DFT results

## LiCu3TiSe4 (space group P-43m)
DFT (r2SCAN) results
distance to the next valence band: 0.00 eV